DFT results

- monoclinic AlGa2BN4 [Cm]: rVV10 conventional cell volume (Z = 2) 212.5 Å³
- monoclinic ordered Ag2GeTe2.5S0.5 [Cm]: PBEsol volume of the unit cell (24 atoms) 686.5 Å³
- tetragonal Zr2Si2AsTe [P4mm]: r2SCAN+rVV10 cell volume (Z = 1) 116.3 Å³, volume per atom 19.39 Å³
- orthorhombic MnLaCsSe3 [Cmcm]: r2SCAN unit cell volume (24 atoms) 816.7 Å³
- monoclinic Zn2HgMgSe3S [Cm]: r2SCAN volume of the conventional unit cell 389.4 Å³, number of formula units Z 2, volume per atom 24.34 Å³
- Ca3TiOS4 [Cm]: r2SCAN unit cell volume 2969 Å³, number of atoms in the cell 144
- BaGa2AlGe [Imm2]: r2SCAN unit cell volume (10 atoms) 227.4 Å³
- triclinic CsSb2S4 [P-1]: r2SCAN volume of the conventional unit cell 419.2 Å³, number of formula units Z 2
- orthorhombic AlY2N3 [Immm]: r2SCAN+D3(BJ) cell volume V 151.2 Å³, number of atoms in the cell 12, volume per atom 12.60 Å³
- zhangpeishanite (BaFCl): PET-OMat-S (machine-learned potential) conventional cell volume 145.9 Å³, number of atoms in the cell 6
- monoclinic TaScS4 [P2]: r2SCAN+rVV10 unit cell volume (6 atoms) 128.0 Å³, volume per atom 21.33 Å³
- tetragonal In2ZnLaAl [I-4m2]: r2SCAN unit-cell volume (Z = 2) 237.3 Å³, volume per atom 23.73 Å³
- tetragonal RhCsGe [P4/nmm]: PBE cell volume V 222.6 Å³, number of formula units Z 2
- hexagonal W3Ti2N5 [P-6m2]: r2SCAN volume of the conventional unit cell (Z = 1) 99.58 Å³
- CaRhIr [Cmcm]: r2SCAN unit cell volume (Z = 8) 423.4 Å³
- monoclinic WNbS5 [Pm]: r2SCAN+rVV10 unit cell volume (Z = 6) 839.2 Å³, volume per atom 19.98 Å³
- InSiP [R3m]: PET-OMat-S (machine-learned potential) cell volume V (hexagonal axes, 18 atoms) 436.8 Å³, volume per atom 24.27 Å³
- tetragonal Al2Co2Ba2F3 [P4/nmm]: r2SCAN cell volume V (Z = 2) 331.4 Å³, volume per atom 18.41 Å³
- W2Cr3Mo [Amm2]: HSE06 volume of the conventional unit cell 162.6 Å³, number of formula units Z 2
- TaNb3V6Al2 [R3m]: BEEF-vdW unit-cell volume (hexagonal axes) 553.4 Å³, number of formula units Z 3, volume per atom 15.37 Å³
- hexagonal Cu4S5 [P63/mmc]: r2SCAN cell volume V 306.4 Å³, number of formula units Z 2
- hexagonal AlCo6Rh [P-6m2]: PET-OMat-S (machine-learned potential) cell volume V (8 atoms) 91.74 Å³
- orthorhombic Zn2AsN3 [Cmc21]: r2SCAN+D4 unit-cell volume (Z = 4) 272.6 Å³, volume per atom 11.36 Å³
- MgZnGaAl3O8 [R3m]: MACE-MPA-0 (machine-learned potential) unit-cell volume (hexagonal axes) 419.9 Å³, number of formula units Z 3
- TaNb [Cmmm]: PBEsol conventional cell volume (4 atoms) 70.47 Å³
- Cs2LiPa2Se6 [C2/m]: r2SCAN+rVV10 conventional cell volume (22 atoms) 753.7 Å³, volume per atom 34.26 Å³
- brookite (TiO2): HSE06+D3 unit cell volume 249.8 Å³, number of atoms in the cell 24
- K4LiPu3O12 [P1]: r2SCAN+U volume of the unit cell 307.0 Å³, number of atoms in the cell 20
- L12 Rh3Nb: PBE cell volume 59.20 Å³, number of atoms in the cell 4
- rhombohedral Cr3V3Ge2 [R32]: r2SCAN volume of the conventional unit cell (hexagonal axes, 24 atoms) 301.2 Å³
- Bi2SbGaTe6 [Cm]: rev-vdW-DF2 volume of the conventional unit cell 651.1 Å³, number of formula units Z 2
- tetragonal Al3Ni4Hf [P4/mmm]: PET-OMat-S (machine-learned potential) cell volume V 104.9 Å³, number of formula units Z 1